DFT results

When Sc3HfZn4 in P4/mmm is calculated with HSE03+SOC, the conventional cell volume (8 atoms) is 149.3 Å³. When InI in Cmcm is calculated with HSEsol, the conventional cell volume (Z = 4) is 282.2 Å³. We ran PET-OMat-S (machine-learned potential) on ordered BaAgAs0.5P0.5 in P-6m2 and found that its conventional cell volume is 165.8 Å³ and its number of atoms in the cell is 6. When Cs2MgSnTe4 in C2/c is calculated with r2SCAN+rVV10, the conventional cell volume (Z = 8) is 2726 Å³. We ran r2SCAN+D4 on Pd in Fm-3m and found that its conventional cell volume is 59.40 Å³, its number of atoms in the cell is 4 and its volume per atom is 14.85 Å³. When ordered Cu2Zn0.5Cd0.5GeTe4 in C2 is calculated with DFT-r2SCAN, the conventional cell volume is 891.0 Å³ and the number of atoms in the cell is 32. We ran DFT-r2SCAN on HfGa2Al in I-4m2 and found that its conventional cell volume (8 atoms) is 134.6 Å³. When V3C2 in C2/m is calculated with DFT-r2SCAN, the conventional cell volume is 309.0 Å³, the number of formula units Z is 6 and the volume per atom is 10.30 Å³. We ran DFT-r2SCAN on ordered C3Ge1.5Si2.5 in R3m and found that its conventional cell volume (hexagonal axes) is 545.4 Å³ and its number of atoms in the cell is 42. We ran r2SCAN+rVV10 on PbGeTe2 in R3m and found that its conventional cell volume (hexagonal axes) is 365.4 Å³ and its number of formula units Z is 3. We ran DFT-HSE06 on PbSnCdSe3 in P21/m and found that its conventional cell volume (12 atoms) is 368.0 Å³. When Li3Y2Zr5N9 in R3m is calculated with DFT-PBEsol, the conventional cell volume (hexagonal axes, 57 atoms) is 670.9 Å³ and the volume per atom is 11.77 Å³.